First-principles data

- copper molybdenum selenide Cu2MoSe4 in P-42m, Se vacancy: r2SCAN+rVV10 with HSE06 band edges unpaired electron count at charge +1 1, unpaired electron count at charge 0 0.00
- Au2Sb3Xe2F19 in P-1: r2SCAN+rVV10 Au 5d electron count per atom (filled states) 9.3, centre of gravity of the occupied Au 5d states with respect to the top of the valence band -2.11 eV, Sb 5s electron count per atom (filled states) 0.6, centre of gravity of the occupied Sb 5s states with respect to the top of the valence band -8.76 eV, Sb 5p electron count per atom (filled states) 0.8, centre of gravity of the occupied Sb 5p states with respect to the top of the valence band -5.45 eV
- Sc5Ni2RhIn2 intermetallic in P4/mbm: DFT-r2SCAN ħω_p 2.82 eV, root-mean-square Fermi velocity 3.12 ×10⁵ m/s, figure of merit ρ_0λ 21.2 ×10⁻¹⁶ Ω m², lowest plasma frequency ω_p 2.51 eV, plasma frequency along the direction where it is highest 3.37 eV, resistivity × MFP along the best axis 17.0 ×10⁻¹⁶ Ω m²
- rubidium thallium tantalum chloride RbTl2TaCl8 in P2/m: r2SCAN+rVV10 hull distance 80 meV atom⁻¹, cohesive energy E_c 3.62 eV per atom, ρ_calc 4.27 g cm⁻³, heat of formation with spin-orbit effects included -1.558 eV per atom
- Ge2O3 in R-3, holes in the valence band: r2SCAN with spin–orbit coupling thermopower at 900 K for a doping level of 1e+18 cm⁻³ 608 uV/K, thermopower at 900 K for a doping level of 1e+19 cm⁻³ 411 uV/K, thermopower at 900 K for a doping level of 1e+20 cm⁻³ 224 uV/K, thermopower at 900 K for a doping level of 1e+21 cm⁻³ 112 uV/K
- rock-salt SrO in Fm-3m: revTPSS E_f -2.77 eV per atom [observed: formation enthalpy -590.4 kJ/mol (298 K)]
- Ba2AgP in R3m: WC average volume per atom 36.6 Å^3/atom
- NdAlBi2 in P21/c: r2SCAN+rVV10 (remark: 4f moments left out) magnetization M 0.00 μ_B/atom
- LaY2Al intermetallic in P4/mmm: DFT-r2SCAN spectral width of the hyperbolic regime 0.00 eV, average interband dielectric loss factor ε″ over the 800–2500 nm band 32
- CoNi4Cu3 intermetallic in P2/m, neutral antisite Ni on the Co sublattice, 32 atoms/cell: HSE12 DOS within ~0.4 eV of E_F 0.202 states/eV per atom, spin polarization near the Fermi level -7.06 %, total spin magnetic moment of the cell 21.18 μ_B, largest on-site spin moment 2.237 μ_B
- BaEuZn2O2Se2 in P3m1: DFT-r2SCAN mean Bader charge on barium atoms 1.50 e, mean Bader charge on europium atoms 1.57 e, mean Bader charge on zinc atoms 0.92 e, mean Bader charge on oxygen atoms -1.38 e, mean Bader charge on selenium atoms -1.07 e
- Sr4BiTe3 in Pm-3m: r2SCAN+rVV10 total spin moment M_spin with spin–orbit coupling (SOC) 0.06 μB per formula unit
- monoclinic barium bismuthate in C2/m: r2SCAN with spin–orbit coupling (remark: The undoped crystal's own electrons and holes change the coefficient by 10 μV/K or more up to 10¹⁸ per cm³ at 300 K, up to 10²⁰ at 600 K and up to 10²⁰ at 900 K, and the second set's often at heavier doping and lower temperature too. Those values, of which some even have their sign reversed, hang on the gap, and on giving electrons and holes the same relaxation time. r2SCAN usually makes a gap too narrow. HSE06 gives these bands a gap of 0.59 eV) undoped electrical conductivity over relaxation time along the best-conducting direction at room temperature 0.075 ×10¹⁸ per Ω m s, undoped electrical conductivity over relaxation time along the best-conducting direction at 600 K 1.6 ×10¹⁸ per Ω m s, undoped electrical conductivity over relaxation time along the best-conducting direction at 900 K 5.3 ×10¹⁸ per Ω m s, undoped electrical conductivity normalised by relaxation time τ (second principal axis, 300 K) 0.048 ×10¹⁸ per Ω m s, undoped electrical conductivity normalised by relaxation time τ (second principal axis, 600 K) 1.1 ×10¹⁸ per Ω m s, undoped electrical conductivity normalised by relaxation time τ (second principal axis, 900 K) 4.0 ×10¹⁸ per Ω m s
- SrCo(PO4)2 in P-1: r2SCAN+U Co quadrupolar coupling magnitude 141 MHz, frequency of the uppermost Co NQR line 30.0 MHz
- La2TiPt4Ga3 intermetallic in P-4m2: DFT-r2SCAN ħω_p 3.06 eV, root-mean-square Fermi velocity 3.33 ×10⁵ m/s, figure of merit ρ_0λ 18.7 ×10⁻¹⁶ Ω m², lowest plasma frequency ω_p 1.26 eV, plasma frequency along the direction where it is highest 3.64 eV, resistivity × MFP along the best axis 13.2 ×10⁻¹⁶ Ω m²
- AlSe in P-6m2, at 300 K: r2SCAN+rVV10 lattice thermal conductivity along the a axis within a single 100 nm grain 16 W/mK, lattice contribution to the thermal conductivity along b within one grain of size 100 nm 16 W/mK, phonon thermal conductivity in the c direction inside one 100 nm grain 0.86 W/mK